{"formula": "marcasite FeS2", "sg": "Pnnm", "xc": "PBEsol", "unit cell volume [Å³]": 78.08, "number of atoms in the cell": 6, "volume per atom [Å³]": 13.01}